Compound, Symmetry, Case, Method, Result
BaPt4In6, I-42m, -, DFT-PBEsol, electronic DOS in a window of about ±0.4 eV centered on the Fermi energy 0.360 states/eV per atom
YIrAsO, P4/nmm, "Rh substituting for Ir, 1 in 8", DFT-PBEsol, electronic DOS in a window of about ±0.4 eV centered on the Fermi energy 0.318 states/eV per atom
CoGe2, "Cmce, #64", -, r2SCAN+rVV10, electronic DOS in a window of about ±0.4 eV centered on the Fermi energy 0.381 states/eV per atom
Ir2GaSn, P-6m2, -, hybrid DFT (HSE06), electronic DOS in a window of about ±0.4 eV centered on the Fermi energy 0.263 states/eV per atom
Zr6IrSn2, P-62m, "As substituting for Sn, 1 in 6", hybrid DFT (HSE06), electronic DOS in a window of about ±0.4 eV centered on the Fermi energy 0.700 states/eV per atom
Au5Co, Cmmm, spins alternating (110) planes, DFT-PBEsol, electronic DOS in a window of about ±0.4 eV centered on the Fermi energy 0.880 states/eV per atom; highest spin magnetic moment among all atomic sites 1.775 μ_B; ΔE vs. the FM-initialized calculation -1.37 meV per Co atom
Mg5Ag6Al, C2/m, "neutral Mg-on-Ag antisite (next to 6 Ag, 2 Al and 6 Mg), 24-atom cell", HISS, electronic DOS in a window of about ±0.4 eV centered on the Fermi energy 0.231 states/eV per atom
PtY8Se3S4, "R-3m, #166", -, optB88-vdW, electronic DOS in a window of about ±0.4 eV centered on the Fermi energy 0.471 states/eV per atom
CuZr6Sb2, "P-62m, #189", "In_Sb defect, 25% In", DFT (r2SCAN), electronic DOS in a window of about ±0.4 eV centered on the Fermi energy 0.877 states/eV per atom
GaInW2O8, "Imm2, #44", at 4.5 GPa, r2SCAN-L, electronic DOS in a window of about ±0.4 eV centered on the Fermi energy 0.449 states/eV per atom
Cu5Pt6As, "Immm, #71", "V_Pt× defect (next to 1 As, 7 Cu and 4 Pt), 36-atom cell", hybrid DFT (HSE06), electronic DOS in a window of about ±0.4 eV centered on the Fermi energy 0.307 states/eV per atom
BiInAu4Sb2, "I4/mmm, #139", "In_Bi× defect, 32-atom cell", DFT (LDA), electronic DOS in a window of about ±0.4 eV centered on the Fermi energy 0.460 states/eV per atom
Hf3WAl8, Cm, "neutral Hf vacancy (next to 12 Al, 1 Hf and 3 W), 36-atom cell", DFT (r2SCAN), electronic DOS in a window of about ±0.4 eV centered on the Fermi energy 0.350 states/eV per atom
MoTiGeC3, "P3m1, #156", +1.6% biaxial strain in the (0001) plane, LAK, electronic DOS in a window of about ±0.4 eV centered on the Fermi energy 0.168 states/eV per atom
Zr4TeSe, "C2/m, #12", -, DFT-PBEsol, electronic DOS in a window of about ±0.4 eV centered on the Fermi energy 0.569 states/eV per atom
Al5Co2, "R-3m, #166", spins ferromagnetic, mTASK, electronic DOS in a window of about ±0.4 eV centered on the Fermi energy 0.437 states/eV per atom; spin polarization P close to the Fermi level -32.75 %; highest spin magnetic moment among all atomic sites 1.047 μ_B
Au4Mg6Sr, "P-6m2, #187", "V_Mg× defect (11-fold site), 33-atom cell", PBEsol+D3(BJ), electronic DOS in a window of about ±0.4 eV centered on the Fermi energy 0.421 states/eV per atom
NbTaZr2Ge2, "Immm, #71", -, WC, electronic DOS in a window of about ±0.4 eV centered on the Fermi energy 0.526 states/eV per atom
Al2Ti3HfC2, "P3m1, #156", -, DFT-PBEsol, electronic DOS in a window of about ±0.4 eV centered on the Fermi energy 0.389 states/eV per atom
SnRh6Sb, "Fm-3m, #225", "V_Rh× defect, 32-atom cell", WC, electronic DOS in a window of about ±0.4 eV centered on the Fermi energy 1.077 states/eV per atom
NbHf4TiC6, "P3m1, #156", "C_i× defect, 48-atom cell", r2SCAN+SOC, electronic DOS in a window of about ±0.4 eV centered on the Fermi energy 0.199 states/eV per atom
Al3Pt2Ir, "Fmmm, #69", "Zn_Al defect (next to 4 Al, 2 Ir and 6 Pt), 1 in 12", DFT (r2SCAN), electronic DOS in a window of about ±0.4 eV centered on the Fermi energy 0.215 states/eV per atom
Ni2P, "I4/mcm, #140", -, SCAN+rVV10, electronic DOS in a window of about ±0.4 eV centered on the Fermi energy 0.553 states/eV per atom
LaMg4Ca3, "P4/mmm, #123", "La_Ca× defect (site 1 of 2), 32-atom cell", hybrid DFT (HSE06), electronic DOS in a window of about ±0.4 eV centered on the Fermi energy 0.770 states/eV per atom
V2Pt9Ag, P4/mmm, "Ir substituting for Pt (site 1 of 4), 1 in 18", DFT (r2SCAN), electronic DOS in a window of about ±0.4 eV centered on the Fermi energy 0.889 states/eV per atom; spin polarization P close to the Fermi level 26.61 %; highest spin magnetic moment among all atomic sites 1.397 μ_B
Ga2Al2Co2Mn, "P-4m2, #115", -, TASK, electronic DOS in a window of about ±0.4 eV centered on the Fermi energy 0.483 states/eV per atom; spin polarization P close to the Fermi level 7.76 %; highest spin magnetic moment among all atomic sites 3.380 μ_B
Zn2Ni9Ta, "P4/mmm, #123", "In_Zn defect, 1 in 8", DFT-PBEsol, electronic DOS in a window of about ±0.4 eV centered on the Fermi energy 0.966 states/eV per atom; spin polarization P close to the Fermi level -26.24 %; net spin magnetisation per cell 6.61 μ_B; highest spin magnetic moment among all atomic sites 0.409 μ_B
Ca2Pt7GaSi3, I-4m2, -, r2SCAN+SOC, electronic DOS in a window of about ±0.4 eV centered on the Fermi energy 0.271 states/eV per atom
Ba3Mg2Al7, R-3m, "Si substituting for Al (6-fold site), 1 in 28", hybrid DFT (HSE06), electronic DOS in a window of about ±0.4 eV centered on the Fermi energy 0.384 states/eV per atom
B2 LiMg, -, -, WC, electronic DOS in a window of about ±0.4 eV centered on the Fermi energy 0.412 states/eV per atom
orthorhombic RuB2, -, "Zn_Ru defect, 1 in 8", r2SCAN-L, electronic DOS in a window of about ±0.4 eV centered on the Fermi energy 0.272 states/eV per atom
La4Zr3ScBi2Sb2, C2, -, DFT-PBEsol, electronic DOS in a window of about ±0.4 eV centered on the Fermi energy 1.249 states/eV per atom